At the r²SCAN+rVV10 level, NaCl-type neodymium monotelluride shows an electrons per atom (filled shells, Nd 5d) of 2.3, an electrons per atom (filled shells, Te 5s) of 1.6, a band centre from the Fermi level (filled shells, Te 5s) of -12.62 eV, an electrons per atom (filled shells, Te 5p) of 4.4 and a band centre from the Fermi level (filled shells, Te 5p) of -4.33 eV.
At the r2SCAN level, TiNiRhPt [Pmmm, no. 47] shows an electrons per atom (filled shells, Pt 5d) of 8.9 and a band centre from the Fermi level (filled shells, Pt 5d) of -4.13 eV.